{"compound": "SrCa7Mn6Cr2O23", "space_group": "P1", "method": "r2SCAN+U", "electron effective mass me* along the a direction [m_0]": 0.71, "effective electron mass in the c direction [m_0]": 1.7, "effective electron mass in the b direction [m_0]": 8.1}
{"compound": "Hf2Ba3O5S2", "space_group": "I4/mmm", "method": "r2SCAN meta-GGA", "electron eff. mass (ab plane) [m_0]": 0.71, "effective electron mass in the c direction [m_0]": 0.88}
{"compound": "Hg2SrO2Cl2", "space_group": "P21/c", "method": "r2SCAN meta-GGA", "conduction-band effective mass at 12° from the a axis [m_0]": 0.42, "conduction-band effective mass at 12° from the normal to the (001) plane [m_0]": 0.46, "effective electron mass in the b direction [m_0]": 0.53}
{"compound": "Tl3Pr2AcS6", "space_group": "C2/m", "method": "r2SCAN+rVV10", "conduction-band effective mass at 2° from the a axis [m_0]": 0.65, "effective electron mass in the b direction [m_0]": 0.83, "conduction-band effective mass at 2° from the normal to the (001) plane [m_0]": 3.0}
{"compound": "K3SmAs2S8", "space_group": "C2/c", "method": "r2SCAN+rVV10", "electron mass 8° off the [101] direction [m_0]": 0.82, "electron mass 3° off the [10−1] direction [m_0]": 1.0, "effective electron mass in the b direction [m_0]": 1.4}
{"compound": "AgHF4", "space_group": "Cmcm", "method": "r2SCAN+rVV10", "electron effective mass me* along the a direction [m_0]": 0.97, "effective electron mass in the c direction [m_0]": 45}
{"compound": "LaSrSe2F", "space_group": "P4/nmm", "method": "r2SCAN+rVV10", "electron eff. mass (ab plane) [m_0]": 0.30}
{"compound": "CdI2-type TiCl2", "method": "r2SCAN+U+rVV10", "electron eff. mass (ab plane) [m_0]": 4.7, "effective electron mass in the c direction [m_0]": 15}
{"compound": "Nb2NdCsO7", "space_group": "Pmc21", "method": "r2SCAN meta-GGA", "effective electron mass in the c direction [m_0]": 0.56, "effective electron mass in the b direction [m_0]": 0.71}
{"compound": "Np2BaK2S7", "space_group": "I4/mmm", "method": "r2SCAN+rVV10", "electron eff. mass (ab plane) [m_0]": 5.3, "effective electron mass in the c direction [m_0]": 39}
{"compound": "AlMnNaF6", "space_group": "P-31c", "method": "r2SCAN+U", "electron eff. mass (ab plane) [m_0]": 0.57, "effective electron mass in the c direction [m_0]": 0.62}
{"compound": "CsKLiI3", "space_group": "Cmcm", "method": "r2SCAN+rVV10", "electron effective mass me* along the a direction [m_0]": 0.33, "effective electron mass in the c direction [m_0]": 0.36, "effective electron mass in the b direction [m_0]": 0.37}
{"compound": "TaMnBa2O6", "space_group": "C2/c", "method": "r2SCAN+U", "effective mass of electrons in the [10−1] direction [m_0]": 0.37, "effective mass of electrons in the [101] direction [m_0]": 6.2, "effective electron mass in the b direction [m_0]": 6.4}
{"compound": "Na3K2P3O10", "space_group": "C2/c", "method": "r2SCAN meta-GGA", "conduction-band effective mass at 7° from the normal to the (001) plane [m_0]": 0.56, "me* perpendicular to that axis [m_0]": 0.58}
{"compound": "C24H22N4O6", "space_group": "P-1", "method": "r2SCAN+rVV10", "electron effective mass me* along the a direction [m_0]": 1.7, "electron effective mass at 5° from the b axis [m_0]": 13}
{"compound": "TiMn3O8", "space_group": "R-3m", "method": "r2SCAN+U+rVV10", "electron eff. mass (ab plane) [m_0]": 1.1}